Simulation summary

| Formula | Symmetry | Functional | Result |
|---|---|---|---|
| CdY2Ag | P4/mmm | GGA-PBEsol | unit cell volume 96.10 Å³; number of formula units Z 1; volume per atom 24.02 Å³ |
| LiFe₂P₂O₈ | Cm, monoclinic | PBE+U | unit-cell volume 281.6 Å³; number of formula units Z 2; volume per atom 10.83 Å³ |
| Hf5NbB4 | P4/m | PET-OMat-S (machine-learned potential) | volume of the unit cell 143.2 Å³; number of formula units Z 1 |
| CaBe₂F₆ | C2/c, monoclinic | GGA-PBE | volume of the unit cell (Z = 4) 494.3 Å³; volume per atom 13.73 Å³ |
| vacancy-ordered double perovskite Cs₂SnBr₆ | - | optB88-vdW | unit cell volume (Z = 4) 1273 Å³ |
| Sr₂InAlO₅ | P2₁/c, monoclinic | r²SCAN | volume of the unit cell 507.2 Å³; number of atoms in the cell 36 |
| ZnBe2N2 | C2/m | r2SCANh | conventional cell volume 163.2 Å³; number of atoms in the cell 20 |
| Pb6S5Se | P-3m1 | LDA | unit cell volume 298.7 Å³; number of atoms in the cell 12 |
| CdZn₄S₃Te₂ | Imm2, orthorhombic | r²SCAN | unit cell volume (20 atoms) 480.9 Å³ |
| ThCr2Si2-type BaCo2As2 | I4/mmm | r²SCAN | unit cell volume (Z = 2) 196.7 Å³; volume per atom 19.67 Å³ |
| V₂MoCr | P4/mmm, tetragonal | r2SCAN+rVV10 | volume of the conventional unit cell (Z = 1) 52.58 Å³ |
| In₂GaAsP₂ | I4̄m2, tetragonal | r2SCAN+SOC | unit cell volume 295.8 Å³; number of formula units Z 2 |
| AuBi | P6₃/mmc, hexagonal | r²SCAN | unit cell volume 102.6 Å³; number of formula units Z 2 |
| Cs₂CuBi | Cmcm, orthorhombic | HSEsol | unit-cell volume 651.2 Å³; number of atoms in the cell 16 |
| 1T-HfTe₂ | - | r2SCAN+D4 | cell volume V (3 atoms) 94.44 Å³ |
| MoIr5 | C2/m | r²SCAN | volume of the conventional unit cell (12 atoms) 172.4 Å³ |
| MgCd₂Te₃ | Imm2, orthorhombic | r²SCAN | unit cell volume (Z = 2) 416.0 Å³ |
| W₂MoReS₈ | Pm, monoclinic | r2SCAN+D3(BJ) | conventional cell volume 215.3 Å³; number of formula units Z 1 |
| La2PbZrO6 | R3 | SevenNet-0 (machine-learned potential) | volume of the conventional unit cell (hexagonal axes, 30 atoms) 508.4 Å³; volume per atom 16.95 Å³ |
| CsCu₂Br₃ | Cmcm, orthorhombic | SevenNet-0 (machine-learned potential) | volume of the unit cell 743.8 Å³; number of atoms in the cell 24 |
| HfTaCP | R3m | r²SCAN | volume of the conventional unit cell (hexagonal axes, 48 atoms) 679.7 Å³ |
| LiSrAlF₆ | P3̄1c, trigonal | GGA-PBEsol | unit cell volume (18 atoms) 228.8 Å³ |
| ZrSiC₂ | R3m, rhombohedral | GGA-PBEsol | cell volume V (hexagonal axes, 12 atoms) 157.5 Å³ |
| cinnabar-type HgSe | P3₁21, trigonal | r2SCAN+D4 | unit cell volume (6 atoms) 160.4 Å³ |
| Y₂BiSbS₆ | Pm, monoclinic | r2SCAN+SOC | cell volume 238.4 Å³; number of formula units Z 1; volume per atom 23.84 Å³ |
| CsAg₂YCl₆ | R3̄, rhombohedral | r2SCANh+SOC | volume of the unit cell (hexagonal axes, Z = 3) 1008 Å³ |
| NbAs | I4₁md, tetragonal | GGA-PBE | cell volume V 141.4 Å³; number of atoms in the cell 8 |
| Rh₂VSn | I4/mmm, tetragonal | rVV10 | volume of the unit cell (8 atoms) 125.8 Å³; volume per atom 15.73 Å³ |
| Cd₂SeTe | P3m1, trigonal | r2SCAN+D3(BJ) | unit cell volume 125.2 Å³; number of formula units Z 1; volume per atom 31.29 Å³ |
| TiW6 | R-3 | GGA-PBEsol | cell volume V (hexagonal axes) 328.2 Å³; number of atoms in the cell 21 |
| LiAlC | F4̄3m, cubic | r²SCAN | cell volume 117.1 Å³; number of atoms in the cell 12 |
| I₄BrCl | P1, triclinic | PBEsol+D3(BJ) | unit cell volume 417.5 Å³; number of formula units Z 2; volume per atom 34.79 Å³ |